Within a hydrogen-like model (on r2SCAN+rVV10's band mass), a carbon interstitial in Bi3 O2 S3 [#139] (remark: a hydrogen-like estimate) is found to have a donor ionization energy of 0.00 eV.

Within r2SCAN, against HSE06's band edges, an oxygen interstitial in Lu1 O9 Ta3 [#11] is found to have a donor ionization energy of 3.03 eV, an acceptor ionization energy of 2.33 eV and a deepest defect transition level, from the nearer of the VBM and CBM of 2.33 eV.

Within a hydrogen-like model (on r2SCAN's band mass), a germanium interstitial in Ga1 In3 O6 [#206] (remark: a hydrogen-like estimate) is found to have a donor ionization energy of 0.02 eV.

A zinc interstitial in Ag2 Ge1 Mg1 O4 [#82] was studied in a hydrogen-like model (on r2SCAN's band mass) (remark: a hydrogen-like estimate), where its donor ionization energy equals 0.05 eV and its deepest defect transition level, from the nearer of the VBM and CBM equals 0.19 eV.

Mg on Y's site in YMoN3 [C2/c] was studied in r2SCAN, against HSE06's band edges, where its donor ionization energy equals 1.92 eV, its deepest defect transition level, from the nearer of the VBM and CBM equals 1.06 eV and its Mg acceptor transition level relative to the VBM equals 1.06 eV.

Within r2SCAN, against HSE06's band edges, a fluorine-for-oxygen substitution in Al1 B2 Ga1 O6 [#13] is found to have a donor ionization energy of 1.18 eV and an energy depth of the deepest F-related level of 1.18 eV.

A thallium-for-zinc substitution in Se1 Te4 Zn5 [#156] was studied in r2SCAN+rVV10, against HSE06's band edges, where its donor ionization energy equals 1.02 eV, its acceptor ionization energy equals 1.04 eV and its deepest defect transition level, from the nearer of the VBM and CBM equals 0.49 eV.

Within r2SCAN+rVV10, against HSE06's band edges, a palladium-for-silver substitution in Ag1 Al1 Be1 Cd1 S4 [#82] is found to have a donor ionization energy of 2.43 eV, an acceptor ionization energy of 2.14 eV, a deepest defect transition level, from the nearer of the VBM and CBM of 1.01 eV, an acceptor-related photoluminescence band maximum ħω_max of 1.73 eV and a classical barrier for nonradiative carrier capture of 1.80 eV.

Interstitial Ag in Ca5Zr3F22 [P21212] was studied in r2SCAN, against HSE06's band edges, where its donor ionization energy equals 1.49 eV, its deepest defect transition level, from the nearer of the VBM and CBM equals 1.65 eV and its acceptor ionization energy equals 6.29 eV.

Within r2SCAN, against HSE06's band edges, a chromium-for-silicon substitution in 3C-silicon carbide is found to have a donor ionization energy of 1.64 eV and a deepest defect transition level, from the nearer of the VBM and CBM of 0.59 eV.

Within a hydrogen-like model (on r2SCAN's band mass), a zinc interstitial in In2 O5 Sn1 [#62] (remark: a hydrogen-like estimate) is found to have a donor ionization energy of 0.01 eV and a deepest defect transition level, from the nearer of the VBM and CBM of 0.04 eV.

Within r2SCAN, against HSE06's band edges, interstitial H in B8SbAs7 [F-43m] is found to have a donor ionization energy of 1.22 eV, an acceptor ionization energy of 0.89 eV, a deepest defect transition level, from the nearer of the VBM and CBM of 0.78 eV and a formation energy of H_i⁺ at the VBM of 2.29 eV.

A nitrogen interstitial in zinc-blende cadmium sulfide [#216] was studied in r2SCAN, against HSE06's band edges, where its donor ionization energy equals 0.66 eV and its deepest defect transition level, from the nearer of the VBM and CBM equals 0.66 eV.

A hydrogen interstitial in chalcopyrite BeGeP2 was studied in r2SCAN, against HSE06's band edges, where its donor ionization energy equals 0.34 eV, its acceptor ionization energy equals 1.28 eV, its deepest defect transition level, from the nearer of the VBM and CBM equals 0.34 eV and its formation energy of H_i⁺ at the VBM equals 1.10 eV.

A nitrogen-for-oxygen substitution in magnesium metaborate [#4] was studied in r2SCAN, against HSE06's band edges, where its donor ionization energy equals 7.19 eV, its acceptor ionization energy equals 3.40 eV and its energy depth of the deepest N-related level equals 3.40 eV.

A silver interstitial in In4 O9 Sc2 [#165] was studied in a hydrogen-like model (on r2SCAN's band mass) (remark: a hydrogen-like estimate), where its donor ionization energy equals 0.02 eV.